zinc/zinc oxide (10-10) | r2SCAN with HSE06 band edges (remark: this method failed its lab check) | n-SBH 0.01 eV | p-SBH 2.49 eV